Calculated properties

## HgAs2 (P63/mmc, hexagonal)
optB86b-vdW results
unit cell volume: 157.7 Å³
number of atoms in the cell: 6

## elpasolite Cs2NaLaF6 (Fm-3m, cubic)
DFT (r2SCAN) results
unit cell volume (40 atoms): 791.6 Å³

## BaCaTaNbO6 (F-43m, cubic)
HISS+SOC results
volume of the unit cell: 522.5 Å³
number of formula units Z: 4

## HfPd2 (P6/mmm, hexagonal)
DFT (r2SCAN) results
volume of the conventional unit cell (3 atoms): 50.71 Å³

## NH4VBr3 (P63, hexagonal)
r2SCAN+U+rVV10 results
volume of the conventional unit cell (Z = 2): 297.9 Å³
volume per atom: 16.55 Å³

## K2Pb2Ge2O7 (R-3m)
DFT (r2SCAN) results
conventional cell volume (hexagonal axes, Z = 3): 743.3 Å³

## Y3Co7Pt2 (R-3m, rhombohedral)
DFT (PBEsol) results
cell volume V (hexagonal axes): 533.5 Å³
number of formula units Z: 3

## Ti3MoAl2 (P4/mmm, tetragonal)
LAK results
unit cell volume (Z = 1): 99.39 Å³

## KLaZr2O6 (Pmma)
DFT (PBE) results
unit cell volume: 284.3 Å³
number of atoms in the cell: 20

## InGaAlN3 (P3m1, trigonal)
DFT (PBEsol) results
unit cell volume (6 atoms): 74.34 Å³
volume per atom: 12.39 Å³

## TiCrCN (R3m, rhombohedral)
DFT (PBEsol) results
remark: not the ground state
cell volume (hexagonal axes, 12 atoms): 107.6 Å³
volume per atom: 8.964 Å³

## Y2InAlN4 (P3m1, trigonal)
WC results
volume of the conventional unit cell: 124.8 Å³
number of formula units Z: 1
volume per atom: 15.60 Å³

## Zr(SeO3)2 (Pa-3, cubic)
r2SCAN+rVV10 results
conventional cell volume: 628.9 Å³
number of atoms in the cell: 36

## Na3AuO (Pm-3m, cubic)
DFT (PBEsol) results
cell volume: 93.88 Å³
number of formula units Z: 1

## TiV2TaSi4 (Pmm2)
DFT (PBEsol) results
cell volume V (Z = 1): 112.6 Å³
volume per atom: 14.08 Å³

## Ni2PtTe2 (P21/m)
DFT (r2SCAN) results
volume of the conventional unit cell: 188.4 Å³
number of atoms in the cell: 10

## orthorhombic perovskite BiInO3 (Pna21, orthorhombic)
DFT (r2SCAN) results
conventional cell volume: 283.0 Å³
number of atoms in the cell: 20

## VCoSi (Pnma, orthorhombic)
DFT (r2SCAN) results
cell volume (12 atoms): 142.9 Å³

## Pt2CuAl3 (P4/mmm)
DFT (PBEsol) results
conventional cell volume: 83.40 Å³
number of atoms in the cell: 6

## NiRu (P4/mmm, tetragonal)
revPBE results
unit cell volume: 25.14 Å³
number of atoms in the cell: 2

## Rb2PoBr6 (I4/m, tetragonal)
hybrid DFT (HSE06) results
cell volume V (Z = 2): 693.7 Å³

## HfS2 (P21/c, monoclinic)
DFT (PBE) results
unit cell volume (12 atoms): 246.0 Å³

## K2CN2 (C2/m, monoclinic)
r2SCAN+rVV10 results
cell volume: 175.2 Å³
number of formula units Z: 2

## K2CaCd2Te4 (C2/m, monoclinic)
DFT (LDA) results
volume of the unit cell (Z = 2): 573.5 Å³
volume per atom: 31.86 Å³